- TlBiOF2 in P4/nmm: optB86b-vdW cell volume V (10 atoms) 188.7 Å³
- Au₄Zn₃Al in I4/mmm: r²SCAN cell volume V 251.0 Å³, number of formula units Z 2
- Y3Ga in Pm-3m: LDA cell volume V 97.24 Å³, number of formula units Z 1
- Cs2AgBiCl6 double perovskite in Fm-3m: optB88-vdW cell volume V (40 atoms) 1258 Å³